First-principles data

Q: What does r2SCAN give for AlBe$_2$LiS$_4$ (space group Pc, no. 7)?
A: The G is 41 GPa and the E-modulus is 105 GPa.

Q: What does r2SCAN give for α-lithium hexafluoroaluminate?
A: The G is 38.6 GPa, the E-modulus is 97.2 GPa, the ν is 0.26, the crystal density is 2.87 g/cm3, the bulk modulus −V(∂P/∂V) is 66.4 GPa and the universal anisotropy index (5G_V/G$_R$ + K$_V$/K$_R$ − 6) is 0.20.

Q: What does r2SCAN give for Hf2TcIn (space group P4/mmm)?
A: The G is 73 GPa and the E-modulus is 187 GPa.

Task: estimate the r2SCAN result for Lu$_5$Si$_4$ (space group P4$_1$2$_1$2, no. 92).
Answer: G 54 GPa and E-modulus 135 GPa